Ca2Co3Au [R-3m] by r2SCAN -> lowest ω_opt(Γ) (< 0 if imaginary) 111.4 cm^-1
rhombohedral KNbO3 [R3m], +0.75% uniaxial strain along [1-100] by PBEsol (remark: doubtful: the cells may differ in a second way, such as a distortion that only some of them made, so their differences needn't come from the stated change) -> lowest ω_opt(Γ) (< 0 if imaginary) 176.3 cm^-1, direction-averaged optical dielectric constant 5.506; vs experiment: unstrained KNbO3 (Amm2): electronic permittivity 4.69
SrBi2ZrO6 [R3], at 2 GPa by r2SCAN -> lowest ω_opt(Γ) (< 0 if imaginary) 77.53 cm^-1, direction-averaged optical dielectric constant 5.208, long-wavelength index of refraction (isotropic average) 2.282, n_e − n_o -0.085
MgNiTh₂N₄ [Pmm2, orthorhombic], +4.5% shear, axes [001] and [100] by PET-MAD-S 1.6 (machine-learned potential) -> lowest ω_opt(Γ) (< 0 if imaginary) 72.76 cm^-1
L12 CrPt₃ by rVV10 -> lowest ω_opt(Γ) (< 0 if imaginary) 113.8 cm^-1
LaAg₂GeSi [I4mm, tetragonal], biaxial ε_∥ = +1.2%, (001) plane by r2SCAN -> lowest ω_opt(Γ) (< 0 if imaginary) 69.97 cm^-1
BaMgInSn₂ [I4̄m2, tetragonal] by PBEsol -> lowest ω_opt(Γ) (< 0 if imaginary) 46.74 cm^-1
beta-Al₂TiO₅ [Cmcm, orthorhombic], -1% uniaxial strain parallel to [001] by PBEsol -> lowest ω_opt(Γ) (< 0 if imaginary) 176.2 cm^-1, direction-averaged optical dielectric constant 4.154, long-wavelength index of refraction (isotropic average) 2.038; vs experiment: unstrained Al2TiO5 (Cmcm): refractive index 2.06 (at 589 nm, greatest principal value)
Mo₃Rh₂Pt [P6̄m2, hexagonal], in the unit cell of Mo₃Rh₂Ni by HSE06 -> lowest ω_opt(Γ) (< 0 if imaginary) 76.53 cm^-1
Ru₂NiAl [Fm3̄m, cubic] by optPBE-vdW -> lowest ω_opt(Γ) (< 0 if imaginary) 138.5 cm^-1
Ag8TeF6 [R-3] by PBEsol -> lowest ω_opt(Γ) (< 0 if imaginary) -32.44 cm^-1
HfTaNi₄Si₄ [Cmmm, orthorhombic], 10 GPa by HSE06 -> lowest ω_opt(Γ) (< 0 if imaginary) 109.4 cm^-1